At the r2SCAN with HSE06 band edges level, the hafnium self-interstitial ($\mathrm{Hf_{i}}$) in Hf$_{2}$(CN$_{2}$)N$_{2}$ in P$\bar{3}$m1 shows a zero-phonon energy for electron capture at a centre of charge +1 of 1.82 eV, a lattice relaxation energy for electron capture by the +1 charge state of 1.01 eV, a ⟨ħω⟩ (e⁻ capture, initial q = +1) of 44 meV, a Huang–Rhys factor (lower bound) for electron capture in the +1 charge state of 23.0, a classical barrier for nonradiative electron capture in the +1 charge state of 0.16 eV and an emission maximum assuming radiative electron capture by a center of charge +1 of 0.80 eV.
According to DD-RSH-CAM, a selenium vacancy defect (VSe) in cristobalite-like GeSe$_{2}$ in I$\bar{4}$2d has a ZPL position for hole capture by a center of charge -1 of 1.90 eV, a relaxation energy E$_{rel}$ (hole capture, initial charge -1) of 0.53 eV, an average phonon energy ⟨ħω⟩ for hole trapping at a defect of charge -1 of 17 meV, a lower limit on the Huang–Rhys factor for hole capture by a center of charge -1 of 30.5, a classical hole capture barrier (q = -1) of 0.89 eV and a PL band maximum ħω_max for radiative capture of a VBM hole in charge state -1 of 1.37 eV.
According to r2SCAN with HSE06 band edges, As on Ge's site in GeTa2O6 in Cc has a ZPL position for hole capture by a center of charge 0 of 2.92 eV, a relaxation energy E$_{rel}$ (hole capture, initial charge 0) of 0.54 eV, an average phonon energy ⟨ħω⟩ for hole trapping at a defect of charge 0 of 83 meV, a lower limit on the Huang–Rhys factor for hole capture by a center of charge 0 of 6.5, a classical hole capture barrier (q = 0) of 2.60 eV and a PL band maximum ħω_max for radiative capture of a VBM hole in charge state 0 of 2.38 eV.
According to hybrid DFT (HSE06), a substitutional oxygen impurity at the phosphorus site (OP) in GaP has a ZPL position for hole capture by a center of charge 0 of 1.34 eV.
According to r2SCAN with HSE06 band edges, a substitutional oxygen impurity at the sulfur site (OS) in Bi$_{4}$Cu$_{4}$S$_{9}$ in Pnma (direct coordinates 0.03 0.25 0.88, Wyckoff symbol 4c) has a ZPL position for hole capture by a center of charge -2 of 1.23 eV, a relaxation energy E$_{rel}$ (hole capture, initial charge -2) of 0.64 eV, a PL band maximum ħω_max for radiative capture of a VBM hole in charge state -2 of 0.59 eV and a photoluminescence linewidth at room temperature for recombination of a valence-band hole with the defect in charge state -2 of 0.43 eV.
According to r2SCAN with HSE06 band edges, a substitutional sulfur impurity at the oxygen site (SO) in Sr$_{4}$O(SeO$_{3}$)Se$_{2}$ in Pm (1b (0.67, 0.5, 0.33)) (remark: further charges may be stable) has a zero-phonon energy for electron capture at a centre of charge +1 of 2.51 eV, a lattice relaxation energy for electron capture by the +1 charge state of 0.87 eV, a ⟨ħω⟩ (e⁻ capture, initial q = +1) of 30 meV, a Huang–Rhys factor (lower bound) for electron capture in the +1 charge state of 28.7, a classical barrier for nonradiative electron capture in the +1 charge state of 0.77 eV and an emission maximum assuming radiative electron capture by a center of charge +1 of 1.64 eV.
According to r2SCAN with HSE06 band edges, a substitutional scandium impurity at the magnesium site (ScMg) in NaCl-type MgSe (remark: further charges may be stable) has a ZPL position for hole capture by a center of charge 0 of 2.15 eV, a relaxation energy E$_{rel}$ (hole capture, initial charge 0) of 0.40 eV, an average phonon energy ⟨ħω⟩ for hole trapping at a defect of charge 0 of 32 meV, a lower limit on the Huang–Rhys factor for hole capture by a center of charge 0 of 12.7, a classical hole capture barrier (q = 0) of 1.88 eV and a PL band maximum ħω_max for radiative capture of a VBM hole in charge state 0 of 1.74 eV.
At the r2SCAN with HSE06 band edges level, a substitutional nitrogen impurity at the oxygen site (NO) in kappa-Al$_{2}$O$_{3}$ (4a (0.02, 0.82, 0.13)) (remark: further charges may be stable) shows a zero-phonon energy for electron capture at a centre of charge 0 of 4.83 eV, a lattice relaxation energy for electron capture by the 0 charge state of 1.62 eV, a ⟨ħω⟩ (e⁻ capture, initial q = 0) of 81 meV, a Huang–Rhys factor (lower bound) for electron capture in the 0 charge state of 20.1 and an emission maximum assuming radiative electron capture by a center of charge 0 of 3.21 eV.
According to DD-RSH-CAM, a substitutional lithium impurity at the calcium site (LiCa) in Ca$_{2}$SnO$_{4}$ in Pbam has a zero-phonon energy for electron capture at a centre of charge 0 of 3.78 eV, a lattice relaxation energy for electron capture by the 0 charge state of 1.44 eV, a ⟨ħω⟩ (e⁻ capture, initial q = 0) of 51 meV, a Huang–Rhys factor (lower bound) for electron capture in the 0 charge state of 28.5, a classical barrier for nonradiative electron capture in the 0 charge state of 0.94 eV and an emission maximum assuming radiative electron capture by a center of charge 0 of 2.34 eV.
According to r2SCAN+rVV10 with HSE06 band edges, an indium vacancy defect (VIn) in Ba$_{4}$In$_{2}$Te$_{2}$Se$_{5}$ in P4/mbm has a zero-phonon energy for electron capture at a centre of charge -2 of 1.12 eV, a lattice relaxation energy for electron capture by the -2 charge state of 0.61 eV, a ⟨ħω⟩ (e⁻ capture, initial q = -2) of 16 meV, a Huang–Rhys factor (lower bound) for electron capture in the -2 charge state of 38.5, a classical barrier for nonradiative electron capture in the -2 charge state of 0.11 eV and an emission maximum assuming radiative electron capture by a center of charge -2 of 0.51 eV.
At the r2SCAN with HSE06 band edges level, a substitutional antimony impurity at the tin site (SbSn) in YSnF$_{7}$ in P2$_{1}$/c shows a ZPL position for hole capture by a center of charge -1 of 5.14 eV, a relaxation energy E$_{rel}$ (hole capture, initial charge -1) of 1.83 eV, an average phonon energy ⟨ħω⟩ for hole trapping at a defect of charge -1 of 60 meV, a lower limit on the Huang–Rhys factor for hole capture by a center of charge -1 of 30.4, a classical hole capture barrier (q = -1) of 1.49 eV and a PL band maximum ħω_max for radiative capture of a VBM hole in charge state -1 of 3.31 eV.
According to r2SCAN with HSE06 band edges, a substitutional sulfur impurity at the fluorine site (SF) in tetragonal LaOF in P4/nmm has a zero-phonon energy for electron capture at a centre of charge 0 of 4.70 eV, a lattice relaxation energy for electron capture by the 0 charge state of 1.04 eV, a ⟨ħω⟩ (e⁻ capture, initial q = 0) of 45 meV, a Huang–Rhys factor (lower bound) for electron capture in the 0 charge state of 23.1 and an emission maximum assuming radiative electron capture by a center of charge 0 of 3.66 eV.